nickelphosphide (Ni<sub>3</sub>P) by r²SCAN => elastic stiffness coefficient c<sub>33</sub> 299 GPa, elastic stiffness coefficient c<sub>44</sub> 69.1 GPa, elastic stiffness coefficient c<sub>66</sub> 80.6 GPa
MgSnO<sub>2</sub> (space group I4mm, no. 107) by LDA => elastic stiffness coefficient c<sub>33</sub> 86.11 GPa, elastic stiffness coefficient c<sub>44</sub> 11.26 GPa, Poisson's ratio (Hill) 0.346
zinc-blende AlAs (space group F-43m) by B3LYP => elastic stiffness coefficient c<sub>33</sub> 112 GPa, elastic stiffness coefficient c<sub>44</sub> 58.3 GPa, elastic stiffness coefficient c<sub>66</sub> 58.3 GPa; vs observed: C44 57.2 GPa (zinc blende, 300 K)
lacunar spinel GaV<sub>4</sub>S<sub>8</sub> (space group F-43m, no. 216) by PBE => elastic stiffness coefficient c<sub>33</sub> 124 GPa, elastic stiffness coefficient c<sub>44</sub> 52.4 GPa, elastic stiffness coefficient c<sub>66</sub> 52.4 GPa